Calculated properties

Q: What does DFT-r2SCAN give for B2 Fe4 Mn1 Si1 in #140?
A: The convex hull distance ΔE_hull is 31 meV per atom, the crystal binding energy relative to isolated atoms is 5.15 eV per atom, the density of states at the Fermi level is 0.49 per eV per atom, the bare Sommerfeld coefficient is 9.20 mJ/(mol K²) and the theoretical density is 6.90 g/cm^3.

Task: estimate the PET-OMAD-S (machine-learned potential) result for chalcopyrite BeSnP2.
Answer: lowest zone-center optical phonon frequency (negative if imaginary) 95.59 1/cm, orientation-averaged linear thermal expansion coefficient α_L(300 K) 3.800 ×10⁻⁶ K⁻¹, mean Gruneisen parameter ⟨γ⟩ (300 K) 0.498, constant-pressure heat capacity (Cp) at 300 K 81.80 J/(mol K) and absolute entropy at 298.15 K 94.00 J/(mol K)

Task: estimate the DFT-r2SCAN result for Al1 Cu2 Zn1 in #25.
Answer: convex hull distance ΔE_hull 13 meV per atom, crystal binding energy relative to isolated atoms 3.39 eV per atom, density of states at the Fermi level 0.22 per eV per atom, bare Sommerfeld coefficient 2.12 mJ/(mol K²) and theoretical density 7.17 g/cm^3

Task: estimate the DFT-r2SCAN result for Bi1 Mg4 Ni1 in #15.
Answer: convex hull distance ΔE_hull 42 meV per atom, crystal binding energy relative to isolated atoms 2.45 eV per atom, density of states at the Fermi level 0.37 per eV per atom, bare Sommerfeld coefficient 5.16 mJ/(mol K²), theoretical density 4.52 g/cm^3 and formation energy per atom including spin-orbit coupling -0.142 eV per atom

Q: What does DFT-r2SCAN give for β-ZnC2O4?
A: The C_v(50 K) is 19.6 J/(mol K), the C_v(100 K) is 47.6 J/(mol K), the C_v(200 K) is 82.6 J/(mol K), the C_v(298 K) is 104.3 J/(mol K), the C_v(600 K) is 140.0 J/(mol K) and the C_v(1000 K) is 158.9 J/(mol K).

Task: estimate the DFT-r2SCAN result for Al2 Ca3 Si3 in #63.
Answer: convex hull distance ΔE_hull 88 meV per atom, crystal binding energy relative to isolated atoms 3.83 eV per atom, density of states at the Fermi level 0.36 per eV per atom, bare Sommerfeld coefficient 6.80 mJ/(mol K²) and theoretical density 2.36 g/cm^3

Q: What does PBEsol+DMFT give for Bi2 Ni3 Te2 in #12?
A: The coefficient of the T-linear term in the electronic heat capacity is 12.110 mJ/(mol K²).

Task: estimate the r²SCAN+rVV10 result for amorphous La-Zr-O (cation ratio La:Zr = 57:43) (remark: a learned potential made the glass).
Answer: phonon entropy S_ph (T = 300 K) 2.80 k_B per atom and ZPE 56.8 meV per atom